At the DFT (r2SCAN) level, NaInSi2O6 (space group C2/c) shows a conventional cell volume (Z = 4) of 466.0 Å³.